Task: estimate the r²SCAN result for tetragonal BaRh2GaP [I4mm, No. 107].
Answer: conventional cell volume (Z = 2) 207.2 Å³

Task: estimate the r²SCAN result for rhombohedral Ca2MgNi16 [R3m, No. 160].
Answer: unit-cell volume (hexagonal axes, 57 atoms) 718.2 Å³

Task: estimate the r2SCAN+rVV10 result for CaAl2Si2-type BaMg2As2 [P-3m1].
Answer: unit cell volume 133.7 Å³, number of atoms in the cell 5 and volume per atom 26.73 Å³

Task: estimate the GGA-PBEsol result for tetragonal Co3Ni [P4/mmm, No. 123].
Answer: cell volume (4 atoms) 41.58 Å³ and volume per atom 10.40 Å³

Q: What does GGA-PBE give for trigonal Fe2Ni3 [P-3m1, No. 164]?
A: The unit-cell volume (10 atoms) is 112.5 Å³.

Q: What does r2SCAN+rVV10 give for ScClIBr [C2]?
A: The unit cell volume (Z = 4) is 522.1 Å³ and the volume per atom is 32.63 Å³.

Task: estimate the MACE-MPA-0 (machine-learned potential) result for tetragonal TiSnO4 [I-4m2, No. 119].
Answer: unit cell volume 156.4 Å³ and number of atoms in the cell 12

Q: What does GGA-PBE give for tetragonal CsLiTa2O6 [P4/mmm, No. 123]?
A: The volume of the unit cell is 132.6 Å³ and the number of formula units Z is 1.

Q: What does r²SCAN give for rhombohedral Ni3Tl2S2 [R-3m, No. 166]?
A: The unit cell volume (hexagonal axes) is 361.8 Å³, the number of atoms in the cell is 21 and the volume per atom is 17.23 Å³.

Q: What does r2SCAN+U give for monoclinic La2CoTiO6 [C2/m, No. 12]?
A: The unit cell volume is 246.2 Å³, the number of formula units Z is 2 and the volume per atom is 12.31 Å³.

Task: estimate the r2SCAN+D3(BJ) result for rhombohedral Bi2S2Se [R-3m, No. 166].
Answer: unit cell volume (hexagonal axes) 406.0 Å³ and number of formula units Z 3

Task: estimate the r²SCAN result for trigonal Sc4In2O9 [P-3c1, No. 165].
Answer: cell volume V (Z = 2) 360.9 Å³